{"compound": "I41/a BaAu2O4(100) on Pmn21 Cu2HgSiSe4(110)", "method": "r2SCAN+rVV10 with HSE06 band edges", "valence offset (film less substrate) [eV]": -1.47, "conduction offset (film less substrate) [eV]": 0.49}